CuAl2-type AgIn2 (-2% isotropic strain within the (001) plane) was studied in r2SCAN (remark: doubtful: the k-mesh, or the interpolation on it, may be too coarse), where its strain energy per atom equals 6.141 meV per atom.
Within PET-OMAD-S (machine-learned potential), orthorhombic NiGe (Pnma) (-1.5% uniaxial strain along [001]) is found to have a strain energy per atom of 1.015 meV per atom and a uniaxial tensile stress (negative in compression) of -1.603 GPa.
β-Si3N4 (P63/m) (+2.25% shear strain between [0001] and [11-20]) was studied in PET-OMAD-S (machine-learned potential), where its strain energy per atom equals 1.444 meV per atom and its σ_shear equals 2.074 GPa.
Within EAM (force field), Ta3W3Mo2 (Immm) (uniaxial [001] strain of +2.4%) is found to have a strain energy per atom of 8.543 meV per atom and a uniaxial tensile stress (negative in compression) of 6.960 GPa.
Within EAM (force field), Zr2Al (I4/mcm) (uniaxial [100] strain of +1.5%) is found to have a strain energy per atom of 0.071 meV per atom and a uniaxial tensile stress (negative in compression) of 0.033 GPa.
Within PET-OMat-S (machine-learned potential), GaAl4N5 (Immm) (uniaxial [010] strain of +1.5%) is found to have a strain energy per atom of 1.717 meV per atom and a uniaxial tensile stress (negative in compression) of 4.039 GPa.
Pb4Bi4Se5Te5 (Pm) (+1.6% biaxial strain in the (001) plane) was studied in r2SCAN+rVV10, where its strain energy per atom equals 3.510 meV per atom and its mean in-plane stress (negative in compression) equals 1.102 GPa.
cinnabar CdTe (P3121) (+1.2% biaxial strain in the (10-10) plane) was studied in Stillinger-Weber (force field), where its strain energy per atom equals 1.068 meV per atom and its mean in-plane stress (negative in compression) equals 0.456 GPa.
Within SG4, Sc2PbSnO6 (R3) ((0001) biaxial strain, ε_∥ = +3%, ε_⊥ = 0) is found to have a strain energy per atom of 24.95 meV per atom and a mean in-plane stress (negative in compression) of 10.07 GPa.
Within PBEsol, Cs2PoI6 (I4/m) (+4.5% biaxial strain in the (001) plane) is found to have a strain energy per atom of 5.385 meV per atom and a mean in-plane stress (negative in compression) of 0.393 GPa.
Within PBEsol, Ba3SrNb2O9 (P63/mmc) (+3% biaxial strain in the (0001) plane, other dimensions held) is found to have a strain energy per atom of 18.00 meV per atom and a mean in-plane stress (negative in compression) of 5.867 GPa.
BaCu2O2 (I41/amd) (+6.75% shear strain between [001] and [100]) was studied in PBEsol, where its strain energy per atom equals 3.947 meV per atom and its σ_shear equals 1.196 GPa.